Simulation summary

HSE06 with spin–orbit coupling run on HgBaS2 (Pmc21), p-type transport finished: maximum power factor divided by relaxation time at 300 K with a Seebeck coefficient magnitude of at least 100 μV/K = 5.2 ×10¹⁰ W/(m K² s)
DFT-r2SCAN run on Ru3Zr2Sb2 (01-12) surface (R3m), outermost layer half a layer of Ru, subsurface 2 Sb, from the bulk band edges finished: VBM depth below vacuum = 4.52 eV